DFT results

[HSE06 + SOC] InxAl1−xN (x = 0.375)–GaN heterointerface (substrate: ZnO(0001)): calculated energy gap of In0.375Al0.625N = 2.837 eV, calculated energy gap of GaN = 3.036 eV
[HSE06 + SOC] GaN–InxAl1−xN (x = 0.25) heterointerface (substrate: Mg0.0625Zn0.9375O(0001)): calculated energy gap of GaN = 3.029 eV, calculated energy gap of In0.25Al0.75N = 3.555 eV
[HSE06 + SOC] InxGa1−xN (x = 0.125)–InxAl1−xN (x = 0.25) heterointerface (substrate: GaN(10−10)): calculated energy gap of In0.125Ga0.875N = 2.77 eV, calculated energy gap of In0.25Al0.75N = 3.60 eV